Computed values

| Crystal | Symmetry | Theory | Result | experiment |
|---|---|---|---|---|
| SrGeO3 | Pm-3m | DFT (r2SCAN) | mass density 6.29 g/cm^3; E_hull (compound itself excluded from the hull) 84 meV atom⁻¹; energy of cohesion 5.28 eV per atom | SrGeO3 (triclinic, P-1): density 4.47 g/cm³ (direct density measurement) |
| HfFeSi3 (hafnium iron silicide) | Pnma | DFT (r2SCAN) | mass density 7.55 g/cm^3; energy of cohesion 5.43 eV per atom; density of states at the Fermi energy 0.118 per eV per atom | - |